With r²SCAN+rVV10, we obtain for CsNiPaSe3 (P21/m) an energy above the hull (EAH) of 63 meV atom⁻¹, a crystal binding energy relative to isolated atoms of 4.75 eV per atom, a N(E_F) of 0.32 per eV per atom, a bare linear specific-heat coefficient γ_b of 4.56 mJ/(mol K²), a calculated density of 6.29 g/cm³ and a heat of formation with spin-orbit effects included of -1.315 eV per atom.
Calculations on AgNiS4 (P2/c) with DFT (r2SCAN) yield an energy above the hull (EAH) of 124 meV atom⁻¹, a crystal binding energy relative to isolated atoms of 3.35 eV per atom, a N(E_F) of 0.70 per eV per atom, a bare linear specific-heat coefficient γ_b of 9.90 mJ/(mol K²) and a calculated density of 4.34 g/cm³.
With DFT (r2SCAN), we obtain for ordered MgSn0.5Ge0.5O3 (R3) an α_V/3 (300 K) of 7.177 10⁻⁶/K, a macroscopic Grüneisen parameter at room temperature of 1.275, a constant-pressure heat capacity (Cp) at room temperature of 91.00 J/(mol K) and a S(298.15 K) of 73.95 J/(mol K).
Calculations on Al3Ge4Nd2 (Cmce) with DFT (r2SCAN) yield an energy above the hull (EAH) of 55 meV atom⁻¹, a N(E_F) of 0.23 per eV per atom, a bare linear specific-heat coefficient γ_b of 4.95 mJ/(mol K²) and a calculated density of 6.04 g/cm³.